Computed values

1. BeHg2STe2 (P6_3mc): PET-OMat-S+D3(BJ) (machine-learned potential) average volume per atom 27.2 Å3/atom